When CrZrO4 (space group P1) is calculated with r²SCAN+U, the opposite-spin valence band edge below the VBM is 0.92 eV and the conduction band edge splitting ΔE_c between spin channels is 1.58 eV.

When Ni3MnCr2(PO4)6 (space group R3, #146) is calculated with r²SCAN+U, the opposite-spin valence band edge below the VBM is 0.32 eV and the conduction band edge splitting ΔE_c between spin channels is 1.41 eV.